Simulation summary

Q: What does r2SCAN give for Mn$_{2}$Pd$_{8}$Te (Immm, #71)?
A: The unscreened plasma frequency is 3.29 eV, the rms band velocity at the Fermi level is 4.39 ×10⁵ m/s, the λ × ρ$_{0}$ is 20.9 ×10⁻¹⁶ Ω m², the lowest Drude plasma frequency is 3.01 eV, the maximum plasma energy ħω_p is 3.44 eV and the ρλ product along the best axis is 17.9 ×10⁻¹⁶ Ω m².